| Crystal | Space group | System | Theory | Result |
|---|---|---|---|---|
| GeSi₂ | Imma, orthorhombic | +1% uniaxial strain parallel to [010] | PBEsol | strain-induced change in total energy 0.923 meV/atom; uniaxial stress (tension positive) 1.459 GPa |
| Ca₅OSe₄ | I4̄m2, tetragonal | with the lattice vectors of Cd₅OSe₄ | HSE06 | theoretical min. direct gap 3.861 eV |